Calculated properties

DFT-r2SCAN run on Ti5Si in R32, under 2.5 GPa pressure finished: relative change in volume ΔV/V_0 = -1.880 %
DFT-r2SCAN run on HfZrZnIn in I4/mmm, under 15 GPa pressure finished: relative change in volume ΔV/V_0 = -10.55 %
DFT-r2SCAN run on GaAl2P3 in I-4m2, under 1 GPa pressure finished: relative change in volume ΔV/V_0 = -1.064 %
DFT-r2SCAN run on Ru2Ir9Co in P4/mmm, under 3 GPa pressure finished: relative change in volume ΔV/V_0 = -0.842 %
DFT-HSE06 run on RbScO2 in P63/mmc, under 3 GPa pressure finished: relative change in volume ΔV/V_0 = -2.678 %
DFT-r2SCAN run on BeZnSeTe in P3m1, under 0.5 GPa pressure finished: relative change in volume ΔV/V_0 = -0.779 %
DFT-r2SCAN run on rutile WO2 in P42/mnm, at 1.5 GPa finished: relative change in volume ΔV/V_0 = -0.448 %
r2SCAN+D3(BJ) run on CdI2-type SiS2 in P-3m1, under 3 GPa pressure finished: relative change in volume ΔV/V_0 = -6.584 %